DFT results

| Crystal | Space group | Functional | Result |
|---|---|---|---|
| intermetallic Ba<sub>2</sub>RhCu | P6<sub>3</sub>/mmc | rev-vdW-DF2 | unit-cell volume 272.9 Å³; number of atoms in the cell 8; volume per atom 34.11 Å³ |
| brucite MgH<sub>2</sub>O<sub>2</sub> | P-3m1 | PBE+D3(BJ) | volume of the unit cell 39.47 Å³; number of formula units Z 1; volume per atom 7.894 Å³ |
| Ge<sub>7</sub>Si | R3m | PET-OMat-S (machine-learned potential) | unit-cell volume (hexagonal axes) 561.9 Å³; number of formula units Z 3 |
| Bi<sub>4</sub>Sn<sub>2</sub>Ti<sub>12</sub>KSb<sub>8</sub> | P6/mmm | r2SCAN+rVV10 | unit cell volume (Z = 1) 649.9 Å³ |
| CsZn2AlS4 | Ima2 | r2SCAN+rVV10 | unit-cell volume (32 atoms) 890.2 Å³ |
| CdTlAsBr<sub>6</sub> | P312 | DFT (r2SCAN) | volume of the unit cell 310.2 Å³; number of formula units Z 1 |
| silver indium gallium bromide (AgInGa<sub>2</sub>Br<sub>8</sub>) | P-3 | r2SCAN+rVV10 | cell volume 365.0 Å³; number of formula units Z 1 |
| CaPbZn2O2S2 | P3m1 | vdW-DF-cx | volume of the conventional unit cell (Z = 1) 146.4 Å³ |
| HfSn<sub>2</sub>GeN<sub>4</sub> | Cm | DFT (LDA) | cell volume V (Z = 2) 239.3 Å³; volume per atom 14.96 Å³ |
| C<sub>3</sub>H<sub>9</sub>IGe | P2<sub>1</sub>/m | rVV10 | unit-cell volume 356.7 Å³; number of formula units Z 2 |
| potassium bismuth niobium oxide (K<sub>2</sub>BiNbO<sub>6</sub>) | Fm-3m | DFT-PBE | unit cell volume (Z = 4) 575.3 Å³; volume per atom 14.38 Å³ |
| calcium gold silicide (Ca<sub>3</sub>AuSi<sub>3</sub>) | C2/m | DFT (r2SCAN) | conventional cell volume (Z = 4) 632.5 Å³; volume per atom 22.59 Å³ |
| NbPd5Ag2 | Fmmm | DFT (r2SCAN) | volume of the conventional unit cell 501.9 Å³; number of formula units Z 4 |
| intermetallic Nb<sub>9</sub>FeRu<sub>2</sub> | C2/m | DFT-PBEsol | unit-cell volume (Z = 2) 386.0 Å³ |
| wurtzite CdS | P63mc | DFT-PBE | volume of the unit cell (4 atoms) 104.7 Å³ |
| scandium niobium boride (ScNbB<sub>4</sub>) | Pmmm | MACE-MPA-0 (machine-learned potential) | cell volume (6 atoms) 57.82 Å³ |
| rubidium tantalum manganese fluoride (Rb<sub>2</sub>TaMnF<sub>6</sub>) | Fm-3m | MACE-MPA-0 (machine-learned potential) | unit cell volume 713.9 Å³; number of formula units Z 4; volume per atom 17.85 Å³ |
| Hg<sub>6</sub>MgSe<sub>5</sub>Te<sub>2</sub> | R3m | DFT-PBEsol | unit-cell volume (hexagonal axes) 1272 Å³; number of atoms in the cell 42; volume per atom 30.28 Å³ |
| TaNb2WMo4 | P2/m | DFT-PBEsol | unit-cell volume (8 atoms) 128.8 Å³ |
| Li2TlICl2 | I-42m | DFT-PBEsol | unit cell volume 622.0 Å³; number of formula units Z 4 |
| LiNa<sub>3</sub>Cs<sub>2</sub>AsP | Pm | r2SCANh | conventional cell volume 249.6 Å³; number of formula units Z 1 |
| Nb5Mo4Pt | P4/mmm | DFT (r2SCAN) | unit cell volume 167.4 Å³; number of formula units Z 1; volume per atom 16.74 Å³ |
| MgCdZn2S4 | Cm | DFT-PBEsol | unit cell volume 340.8 Å³; number of formula units Z 2; volume per atom 21.30 Å³ |
| CdB<sub>2</sub>GeO<sub>6</sub> | R-3 | r2SCAN+rVV10 | cell volume V (hexagonal axes, 30 atoms) 287.9 Å³ |
| cadmium zinc bromide (Cd<sub>2</sub>ZnBr<sub>6</sub>) | P-3m1 | PBE+D3(BJ) | cell volume V (Z = 1) 249.9 Å³ |
| lanthanum manganese arsenide (LaMn<sub>6</sub>As<sub>4</sub>) | P-6m2 | DFT (r2SCAN) | unit cell volume 192.8 Å³; number of atoms in the cell 11 |
| lithium silver hydride (LiAg<sub>2</sub>H<sub>6</sub>) | P321 | PET-OMat-S (machine-learned potential) | unit cell volume (9 atoms) 82.60 Å³ |
| HfSi<sub>5</sub>N<sub>8</sub> | I-4 | DFT-PBE | cell volume V 299.7 Å³; number of atoms in the cell 28; volume per atom 10.70 Å³ |
| scandium gallium aluminum oxide (ScGaAl<sub>2</sub>O<sub>6</sub>) | P-3m1 | LAK | volume of the conventional unit cell 101.1 Å³; number of formula units Z 1 |
| lithium cobalt arsenide (LiCoAs) | P4/nmm | r2SCAN+rVV10 | unit cell volume 82.92 Å³; number of formula units Z 2 |
| intermetallic BaAu<sub>2</sub>InSn | P4/nmm | DFT (r2SCAN) | unit cell volume 264.9 Å³; number of atoms in the cell 10 |
| Na | Im-3m | DFT-PBEsol | volume of the conventional unit cell 72.68 Å³; number of atoms in the cell 2 |